Simulation summary

GGA-PBEsol predicts that B2 YMg in Pm-3m has a volume of the conventional unit cell (2 atoms) of 53.08 Å³.
vdW-DF-C09 predicts that orthorhombic Cu$_{2}$LiRbBr$_{4}$ in I222 has a volume of the conventional unit cell of 431.4 Å³ and a number of atoms in the cell of 16.
PET-MAD-S 1.6 (machine-learned potential) predicts that CsCl-type IrGa in Pm-3m has a volume of the conventional unit cell (2 atoms) of 27.63 Å³.
SOGGA gives orthorhombic AgSbSe in Pnma a volume of the conventional unit cell (Z = 4) of 336.3 Å³.
r2SCAN+rVV10 predicts that tetragonal ZnNi$_{6}$W in P4/mmm has a volume of the conventional unit cell (Z = 1) of 89.25 Å³.
rev-vdW-DF2 predicts that cubic PbF$_{4}$ in I-43m (remark: doubtful: two programs disagree under rev-vdW-DF2) has a volume of the conventional unit cell of 145.4 Å³, a number of formula units Z of 2 and a volume per atom of 14.54 Å³.
HSE06 hybrid DFT gives Cd4Zn3S6Se in R3m a volume of the conventional unit cell (hexagonal axes, 42 atoms) of 988.4 Å³.
r2SCAN meta-GGA predicts that monoclinic Y$_{4}$Ca$_{3}$Te$_{5}$Cl$_{8}$ in C2/m has a volume of the conventional unit cell of 1344 Å³ and a number of atoms in the cell of 40.
r2SCAN meta-GGA predicts that tetragonal Al$_{5}$RuFe$_{4}$ in P4/mmm has a volume of the conventional unit cell (Z = 1) of 127.1 Å³.
WC predicts that fluorite-type SiO$_{2}$ has a volume of the conventional unit cell (12 atoms) of 95.61 Å³.
GGA-PBEsol gives Rb2AgInBr6 in Fm-3m a volume of the conventional unit cell of 1281 Å³, a number of atoms in the cell of 40 and a volume per atom of 32.01 Å³.
MACE-MPA-0 (machine-learned potential) predicts that Li2CdSnTeSe3 in Cm has a volume of the conventional unit cell of 457.3 Å³ and a number of atoms in the cell of 16.
DFT-LDA predicts that monoclinic H$_{2}$CdO$_{2}$ has a volume of the conventional unit cell of 187.4 Å³ and a number of formula units Z of 4.
r2SCAN meta-GGA gives orthorhombic Cs$_{2}$S$_{2}$O$_{7}$ in Imm2 a volume of the conventional unit cell of 448.8 Å³ and a number of atoms in the cell of 22.
GGA-PBEsol gives trigonal SnSi$_{3}$Ge$_{4}$ in P3m1 a volume of the conventional unit cell of 183.6 Å³ and a number of formula units Z of 1.
PET-MAD-S 1.6 (machine-learned potential) gives cubic HfPbO$_{3}$ a volume of the conventional unit cell of 70.41 Å³ and a number of atoms in the cell of 5.
GGA-PBE gives monoclinic ZnMg$_{5}$ in P2/m a volume of the conventional unit cell of 252.5 Å³ and a number of atoms in the cell of 12.
r2SCAN meta-GGA gives orthorhombic ZnBaS$_{2}$ in Pnma a volume of the conventional unit cell (16 atoms) of 397.8 Å³.
GGA-PBE gives monoclinic Pt$_{3}$CoZr$_{4}$Si$_{4}$ in Pm a volume of the conventional unit cell (Z = 1) of 193.6 Å³ and a volume per atom of 16.13 Å³.
MS2 gives WC-type NbN in P-6m2 a volume of the conventional unit cell of 21.46 Å³, a number of atoms in the cell of 2 and a volume per atom of 10.73 Å³.
GGA-PBEsol gives monoclinic Al$_{5}$InAs$_{5}$Sb in Cm a volume of the conventional unit cell of 593.8 Å³, a number of formula units Z of 2 and a volume per atom of 24.74 Å³.
GGA-PBEsol gives trigonal CdSnS$_{2}$ in P-3m1 a volume of the conventional unit cell (Z = 1) of 88.40 Å³.
r2SCAN meta-GGA predicts that monoclinic PdCuBaF$_{6}$ in C2 has a volume of the conventional unit cell (18 atoms) of 296.1 Å³.
r2SCAN+U+rVV10 predicts that orthorhombic In$_{2}$MnLiCl$_{5}$ in Cmc2$_{1}$ has a volume of the conventional unit cell of 901.4 Å³ and a number of formula units Z of 4.